DFT results

Formula, Space group, Theory, Result
TiNi2Pd, P4/mmm, DFT-r2SCAN, unit-cell volume (4 atoms) 50.24 Å³
SnPd2U2, "P4/mbm, #127", PET-OMat-S (machine-learned potential), cell volume (10 atoms) 222.7 Å³; volume per atom 22.27 Å³
MgCdZnSe3, R3m, SevenNet-l3i5+D3(BJ) (machine-learned potential), unit cell volume (hexagonal axes) 464.3 Å³; number of atoms in the cell 18; volume per atom 25.80 Å³
NaMoO3, Pm-3m, DFT-r2SCAN, cell volume (Z = 1) 57.75 Å³
Sn3In2S7, "P21/m, #11", DFT-r2SCAN, unit cell volume 557.0 Å³; number of atoms in the cell 24
Re7CN2, "P-6m2, #187", DFT-r2SCAN, unit cell volume (Z = 1) 117.6 Å³
Zn4Te3Se, "P-43m, #215", SevenNet-0 (machine-learned potential), cell volume (8 atoms) 224.7 Å³
sodium cobalt phosphate, "P21, #4", DFT-PBE, volume of the conventional unit cell 202.7 Å³; number of formula units Z 2
ZnMg7, "Fm-3m, #225", SOGGA, unit cell volume 679.3 Å³; number of formula units Z 4
Ag2Cs3Cl3Br2, "I4/mmm, #139", DFT-r2SCAN, volume of the conventional unit cell 744.9 Å³; number of formula units Z 2; volume per atom 37.25 Å³
Sc3O, "P6322, #182", DFT-PBEsol, unit cell volume 138.6 Å³; number of atoms in the cell 8; volume per atom 17.32 Å³
high quartz (silica), -, DFT (LDA), cell volume 122.7 Å³; number of formula units Z 3; volume per atom 13.63 Å³